| Formula | Space group | Method | Result |
|---|---|---|---|
| Ga<sub>2</sub>InBP<sub>4</sub> | R3m | GFN1-xTB (tight binding) | elastic tensor component C<sub>44</sub> 33.61 GPa; ν<sub>VRH</sub> 0.323; calculated Vickers hardness (empirical relation) 5.098 GPa; polycrystalline longitudinal sound velocity 5.742 km/s; polycrystalline transverse sound velocity 2.938 km/s; Debye temperature from elastic constants 357.2 K |
| Pm<sub>2</sub>LaCs<sub>3</sub>S<sub>6</sub> | C2/m | r2SCAN+rVV10 | electron DOS effective mass 1.2 m₀; effective DOS N<sub>c</sub> (T = 300 K) 3.5e+19 cm^-3; energy separation between the two lowest conduction bands 0.46 eV; hole effective mass 1.3 m₀; density-of-states mass m<sub>d</sub>* for holes 2.3 m₀; valence band effective density of states N<sub>v</sub> at 300 K 9e+19 cm^-3 |
| MoZr<sub>2</sub>O<sub>6</sub> | C2/m | HSE | magnetization M 0.22 μB/atom |
| YZn17Al | R3m | r²SCAN | interband ε<sub>2</sub> at 0.5 eV 141; interband ε<sub>2</sub> at 0.75 eV 105; interband ε<sub>2</sub> at 1 eV 73; interband ε<sub>2</sub> at 1.25 eV 44; interband ε<sub>2</sub> at 1.5 eV 46; interband ε<sub>2</sub> at 2 eV 37 |